Computed values

Q: What does r²SCAN shifted to the HSE06 gap give for CsNdF4 in P4/mmm (remark: 4f levels left out)?
A: The onset of direct absorption at 1 per μm is 8.42 eV, the calculated onset above band gap is 0.55 eV, the onset of direct absorption at 10 per μm is 9.66 eV, the direct absorption at 589 nm is 0.00 per μm and the efficiency of an ideal solar cell 0.5 μm thick by direct absorption is 0.0 %.

Task: estimate the r²SCAN+rVV10 shifted to the HSE06 gap result for Na3Pr2TmSe6 in C2/m, No. 12 (remark: 4f levels left out).
Answer: onset of direct absorption at 1 per μm 3.32 eV, calculated onset above band gap 0.76 eV, onset of direct absorption at 10 per μm 3.42 eV, direct absorption at 589 nm 0.00 per μm and efficiency of an ideal solar cell 0.5 μm thick by direct absorption 2.0 %

Task: estimate the r²SCAN shifted to the HSE06 gap result for Sr2ZnS3 in Pnma, No. 62.
Answer: onset of direct absorption at 1 per μm 3.65 eV, calculated onset above band gap 0.28 eV, onset of direct absorption at 10 per μm 4.28 eV, direct absorption at 589 nm 0.00 per μm and efficiency of an ideal solar cell 0.5 μm thick by direct absorption 0.6 %

Task: estimate the r²SCAN shifted to the HSE06 gap result for Li3SmY2S6 in C2/m, No. 12 (remark: 4f levels left out).
Answer: onset of direct absorption at 1 per μm 3.81 eV, calculated onset above band gap 0.98 eV, onset of direct absorption at 10 per μm 3.88 eV, direct absorption at 589 nm 0.00 per μm and efficiency of an ideal solar cell 0.5 μm thick by direct absorption 0.2 %

Task: estimate the r²SCAN+rVV10 shifted to the HSE06 gap result for Te2O3F3 in R-3, No. 148.
Answer: onset of direct absorption at 1 per μm 3.88 eV, calculated onset above band gap 0.11 eV, onset of direct absorption at 10 per μm 4.10 eV, direct absorption at 589 nm 0.00 per μm and efficiency of an ideal solar cell 0.5 μm thick by direct absorption 0.1 %

Task: estimate the r²SCAN shifted to the HSE06 gap + SOC result for Li2TeCl6 in P-31m, No. 162.
Answer: onset of direct absorption at 1 per μm 3.12 eV, calculated onset above band gap 0.00 eV, onset of direct absorption at 10 per μm 3.36 eV, direct absorption at 589 nm 0.00 per μm and efficiency of an ideal solar cell 0.5 μm thick by direct absorption 3.2 %

Task: estimate the r²SCAN+rVV10 shifted to the HSE06 gap result for C13H9BrF3N in P21/m, No. 11.
Answer: onset of direct absorption at 1 per μm 3.76 eV, calculated onset above band gap 0.09 eV, onset of direct absorption at 10 per μm 4.01 eV, direct absorption at 589 nm 0.00 per μm and efficiency of an ideal solar cell 0.5 μm thick by direct absorption 0.4 %

Q: What does r²SCAN+U shifted to the HSE06 gap give for YMoO3 in Pnma, No. 62?
A: The onset of direct absorption at 1 per μm is 3.16 eV, the calculated onset above band gap is 0.30 eV, the onset of direct absorption at 10 per μm is 3.50 eV, the direct absorption at 589 nm is 0.00 per μm and the efficiency of an ideal solar cell 0.5 μm thick by direct absorption is 3.6 %.

Q: What does r²SCAN+rVV10 shifted to the HSE06 gap give for C16H10F4I2N6O2 in P-1?
A: The onset of direct absorption at 1 per μm is 3.79 eV, the calculated onset above band gap is 0.26 eV, the onset of direct absorption at 10 per μm is 4.59 eV, the direct absorption at 589 nm is 0.00 per μm and the efficiency of an ideal solar cell 0.5 μm thick by direct absorption is 0.4 %.

Q: What does r²SCAN shifted to the HSE06 gap give for CuMg(SO4)2 in P21/c, No. 14?
A: The onset of direct absorption at 1 per μm is 4.08 eV, the calculated onset above band gap is 0.05 eV, the onset of direct absorption at 10 per μm is 4.21 eV, the direct absorption at 589 nm is 0.00 per μm and the efficiency of an ideal solar cell 0.5 μm thick by direct absorption is 0.0 %.

Q: What does r²SCAN shifted to the HSE06 gap give for FrV2SbO8 in P-3, No. 147?
A: The onset of direct absorption at 1 per μm is 4.58 eV, the calculated onset above band gap is 0.13 eV, the onset of direct absorption at 10 per μm is 5.17 eV, the direct absorption at 589 nm is 0.00 per μm and the efficiency of an ideal solar cell 0.5 μm thick by direct absorption is 0.0 %.

Q: What does r²SCAN shifted to the HSE06 gap give for Al2Ge2O7 in P21/c, No. 14?
A: The onset of direct absorption at 1 per μm is 5.73 eV, the calculated onset above band gap is 0.27 eV, the onset of direct absorption at 10 per μm is 6.81 eV, the direct absorption at 589 nm is 0.00 per μm and the efficiency of an ideal solar cell 0.5 μm thick by direct absorption is 0.0 %.

Q: What does r²SCAN shifted to the HSE06 gap give for Ge2PoO6 in P-31m, No. 162?
A: The onset of direct absorption at 1 per μm is 4.16 eV, the calculated onset above band gap is 0.16 eV, the onset of direct absorption at 10 per μm is 4.42 eV, the direct absorption at 589 nm is 0.00 per μm and the efficiency of an ideal solar cell 0.5 μm thick by direct absorption is 0.0 %.

Task: estimate the r²SCAN shifted to the HSE06 gap result for BaMoO4 in I41/amd, No. 141.
Answer: onset of direct absorption at 1 per μm 5.55 eV, calculated onset above band gap 0.13 eV, onset of direct absorption at 10 per μm 5.90 eV, direct absorption at 589 nm 0.00 per μm and efficiency of an ideal solar cell 0.5 μm thick by direct absorption 0.0 %

Q: What does r²SCAN+U shifted to the HSE06 gap give for BaFe4Sb2O12 in I4/m, No. 87?
A: The onset of direct absorption at 1 per μm is 3.67 eV, the calculated onset above band gap is 0.10 eV, the onset of direct absorption at 10 per μm is 3.88 eV, the direct absorption at 589 nm is 0.00 per μm and the efficiency of an ideal solar cell 0.5 μm thick by direct absorption is 0.7 %.

Task: estimate the r²SCAN+U shifted to the HSE06 gap result for Bi2ScCrO6 in P21/c, No. 14.
Answer: onset of direct absorption at 1 per μm 3.81 eV, calculated onset above band gap 0.43 eV, onset of direct absorption at 10 per μm 4.02 eV, direct absorption at 589 nm 0.00 per μm and efficiency of an ideal solar cell 0.5 μm thick by direct absorption 0.2 %

Task: estimate the r²SCAN+rVV10 shifted to the HSE06 gap result for C10H8N4 in P-1, No. 2.
Answer: onset of direct absorption at 1 per μm 3.44 eV, calculated onset above band gap 0.36 eV, onset of direct absorption at 10 per μm 4.11 eV, direct absorption at 589 nm 0.00 per μm and efficiency of an ideal solar cell 0.5 μm thick by direct absorption 1.6 %

Q: What does r²SCAN+rVV10 shifted to the HSE06 gap give for TlPbPmBr6 in P-31c, No. 163 (remark: 4f levels left out)?
A: The onset of direct absorption at 1 per μm is 4.39 eV, the calculated onset above band gap is 0.11 eV, the onset of direct absorption at 10 per μm is 4.64 eV, the direct absorption at 589 nm is 0.00 per μm and the efficiency of an ideal solar cell 0.5 μm thick by direct absorption is 0.0 %.

Q: What does r²SCAN+U shifted to the HSE06 gap give for Li2VF4 in Imma, No. 74?
A: The onset of direct absorption at 1 per μm is 5.72 eV, the calculated onset above band gap is 1.25 eV, the onset of direct absorption at 10 per μm is 5.85 eV, the direct absorption at 589 nm is 0.00 per μm and the efficiency of an ideal solar cell 0.5 μm thick by direct absorption is 0.0 %.

Q: What does r²SCAN+rVV10 shifted to the HSE06 gap give for C20H24CuN18O8 in P-1, No. 2?
A: The onset of direct absorption at 1 per μm is 5.82 eV, the calculated onset above band gap is 2.08 eV, the onset of direct absorption at 10 per μm is 6.61 eV, the direct absorption at 589 nm is 0.00 per μm and the efficiency of an ideal solar cell 0.5 μm thick by direct absorption is 0.0 %.

Task: estimate the r²SCAN+rVV10 shifted to the HSE06 gap result for C16H13FN2O2 in P-1, No. 2.
Answer: onset of direct absorption at 1 per μm 3.57 eV, calculated onset above band gap 0.10 eV, onset of direct absorption at 10 per μm 4.44 eV, direct absorption at 589 nm 0.00 per μm and efficiency of an ideal solar cell 0.5 μm thick by direct absorption 1.0 %

Task: estimate the r²SCAN shifted to the HSE06 gap result for Ba5(BO3)3Cl in C2221, No. 20.
Answer: onset of direct absorption at 1 per μm 6.17 eV, calculated onset above band gap 0.82 eV, onset of direct absorption at 10 per μm 7.01 eV, direct absorption at 589 nm 0.00 per μm and efficiency of an ideal solar cell 0.5 μm thick by direct absorption 0.0 %

Q: What does r²SCAN shifted to the HSE06 gap give for CsAsBrF3 in P-1?
A: The onset of direct absorption at 1 per μm is 5.32 eV, the calculated onset above band gap is 0.03 eV, the onset of direct absorption at 10 per μm is 5.38 eV, the direct absorption at 589 nm is 0.00 per μm and the efficiency of an ideal solar cell 0.5 μm thick by direct absorption is 0.0 %.

Q: What does r²SCAN shifted to the HSE06 gap give for MgCd3(SeO3)4 in P-1, No. 2?
A: The onset of direct absorption at 1 per μm is 5.42 eV, the calculated onset above band gap is 0.09 eV, the onset of direct absorption at 10 per μm is 5.78 eV, the direct absorption at 589 nm is 0.00 per μm and the efficiency of an ideal solar cell 0.5 μm thick by direct absorption is 0.0 %.